Calculated properties

Crystal & Space group & Functional & Magnetic moment per formula unit [μB] \\
\hline
rhombohedral Ti$_2$Mn$_3$Co & R-3m & r2SCAN meta-GGA & 7.31 \\